crystal; space group; functional; remark; result
ordered Ta1.5Nb0.5O5; #6; SevenNet-l3i5 (machine-learned potential); -; cell volume (14 atoms) 199.9 Å³
RaSrCu3AmO7; #25; r2SCAN+U; -; "cell volume 174.6 Å³; number of atoms in the cell 13; volume per atom 13.43 Å³"
BaIr2Ga5 intermetallic; #71; DFT-PBEsol; -; "cell volume 310.6 Å³; number of atoms in the cell 16"
akimotoite (magnesium metasilicate); #148; rigid-ion Morse (force field); -; "cell volume (hexagonal axes, 30 atoms) 277.7 Å³; volume per atom 9.256 Å³"
TiPdHg2; P4/mmm; PET-OMat-S (machine-learned potential); not the ground state; cell volume (4 atoms) 75.27 Å³
ordered Sn0.75Si0.25; #122; DFT-PBEsol; -; cell volume (16 atoms) 384.6 Å³
NbSSe; P-6m2; GFN1-xTB (tight binding); -; cell volume (6 atoms) 99.44 Å³
Ag5VS4F2; #38; DFT (r2SCAN); -; "cell volume (24 atoms) 457.7 Å³; volume per atom 19.07 Å³"
HgCd3S2Te2; P3m1; DFT (r2SCAN); -; cell volume (8 atoms) 242.0 Å³
hexagonal La2O3; P-3m1; SCAN; -; "cell volume 81.45 Å³; number of formula units Z 1"
BaSr2Te2S; C2/c; GAM; -; cell volume (Z = 4) 914.7 Å³
VW2; Fmmm; DFT-PBEsol; -; cell volume (12 atoms) 177.9 Å³
Sr3ZnIn2 intermetallic; #123; DFT-PBEsol; -; cell volume (6 atoms) 184.2 Å³
magnesium beryllium selenide (MgBe2Se3); #36; DFT (r2SCAN); -; cell volume (24 atoms) 476.9 Å³
tin silicide (SnSi); #119; DFT-PBEsol; -; "cell volume 84.14 Å³; number of formula units Z 2"
CuAg intermetallic; #187; optB88-vdW; -; cell volume (2 atoms) 30.21 Å³